DFT results

crystal & space group & theory & result \\
\hline
SrMo2N2 & R-3m & GGA-PBEsol & volume per atom 13.1 Å³ per atom \\
RbTlH2S2 & I4/m & r²SCAN & average electron effective mass 0.36 m₀ \\